Calculated properties

Y3Pd4Si4 (space group No. 71) / r2SCAN / volume of the unit cell (22 atoms): 391.8 Å³